DFT results

Formula; Theory; Result
ErMg(110) on an indium vanadate (011) substrate; r²SCAN+rVV10; "minimum atom–atom distance between film and substrate 1.96 Å; interface dipole potential step ΔV -1.54 eV"
Pd7Se4(010) on an aluminum phosphide (100) substrate; r²SCAN+rVV10; "minimum atom–atom distance between film and substrate 2.29 Å; interface dipole potential step ΔV -0.27 eV"
R-3m CuRhO2(10-14) on Cmce KO(010); r²SCAN+rVV10; minimum atom–atom distance between film and substrate 2.53 Å
P6/mmm SrAg5(0001) on P4bm Ba2TiSi2O8(100); r²SCAN+rVV10; "minimum atom–atom distance between film and substrate 2.26 Å; interface dipole potential step ΔV 0.89 eV"